Calculated properties

V$_{\mathrm{O}}$ (q = 0) in ordered Hf$_{0.5}$Zr$_{0.5}$O$_2$ (P$\bar{4}$m2) (at (0, 0.5, 0.7), Wyckoff 2g, in the O-rich regime) was studied in DFT (r2SCAN), where its energy of formation with atoms fixed at their unrelaxed positions equals 6.47 eV and its net magnetic moment change Δμ equals 0.0 μ_B.